Simulation summary

At the DFT-r2SCAN level, Ba₃CaRu₂O₉ in P-3m1 shows a S11 + S12 at 0 K of 3.98 1/TPa, a s13(0 K) of -1.55 1/TPa and a s33(0 K) of 6.06 1/TPa.

At the r²SCAN+rVV10 level, rhombohedral elemental antimony shows a S11 + S12 at 0 K of 10.6 1/TPa, a s13(0 K) of -6.28 1/TPa and a s33(0 K) of 32.8 1/TPa.

According to DFT-r2SCAN, MgIn2O4 in P4122 has a S11 + S12 at 0 K of 6.19 1/TPa, a s13(0 K) of -3.96 1/TPa and a s33(0 K) of 10.1 1/TPa.